Compound & Symmetry & Method & Permittivity at 633 nm (ε1) & Permittivity at 633 nm (ε2) \\
\hline
ZnAg6Sb & No. 123 & r2SCAN & -16 & 11 \\
Al3Y2Si2 & No. 12 & r2SCAN & 4.2 & 28 \\
Ta2NbSe6 & C2/m & r²SCAN+rVV10 & 0.46 & 12 \\
Zn2Mg3Ca4 & No. 12 & r2SCAN & -13 & 9.5 \\